DFT results

We ran BEEF-vdW on Ta5Ni (C2/m) and found that its volume of the conventional unit cell is 206.7 Å³ and its number of formula units Z is 2. We ran HSE06 on monoclinic Ag2 Pd1 Pt1 Rh2 (#12) and found that its volume of the conventional unit cell (Z = 4) is 367.4 Å³ and its volume per atom is 15.31 Å³. When orthorhombic Ba2 Br3 Cl3 Sn1 (#62) is calculated with HSEsol, the cell volume V is 1056 Å³, the number of atoms in the cell is 36 and the volume per atom is 29.34 Å³. When Ca3Fe5GaAs6 (P1) is calculated with r2SCAN, the unit-cell volume (15 atoms) is 287.1 Å³ and the volume per atom is 19.14 Å³. When monoclinic N6 Sc1 Y5 (#12) is calculated with HSE06, the conventional cell volume (24 atoms) is 336.2 Å³. We ran LDA on beta-brass (CuZn) (#221) and found that its volume of the conventional unit cell (Z = 1) is 23.65 Å³ and its volume per atom is 11.82 Å³. We ran rVV10 on Ta4Se3S5 (R3m) and found that its cell volume V (hexagonal axes) is 772.6 Å³, its number of atoms in the cell is 36 and its volume per atom is 21.46 Å³. We ran PET-OMat-S (machine-learned potential) on rhombohedral Lu1 Tb1 Te2 (#166) and found that its cell volume (hexagonal axes) is 342.3 Å³, its number of atoms in the cell is 12 and its volume per atom is 28.53 Å³. When CrB-type YSi (Cmcm) is calculated with r2SCAN, the volume of the conventional unit cell is 173.8 Å³ and the number of formula units Z is 4. When orthorhombic Ca1 La1 Si2 (#63) is calculated with PBEsol, the cell volume is 383.6 Å³, the number of atoms in the cell is 16 and the volume per atom is 23.98 Å³. We ran r2SCAN on tetragonal Cu1 O12 Sr4 W2 Zn1 (#83) and found that its volume of the conventional unit cell (20 atoms) is 248.4 Å³. When orthorhombic Cd1 Mg2 Pt3 Zn2 (#71) is calculated with PBEsol, the cell volume V is 245.3 Å³, the number of atoms in the cell is 16 and the volume per atom is 15.33 Å³.